Computed values

At the r2SCAN shifted to the HSE06 gap level, Tm3AuO6 in P-1, No. 2 (remark: 4f levels left out) shows a photon energy hν at the 1 per micron onset of direct absorption of 3.72 eV, a calculated onset–gap separation (E_onset − E_gap) of 0.14 eV, a photon energy hν at the 10 per micron onset of direct absorption of 4.27 eV, a linear absorption coefficient (direct transitions, 589 nm) of 0.00 per μm and an ideal PCE at 0.5 μm absorber thickness (direct transitions only) of 0.5 %.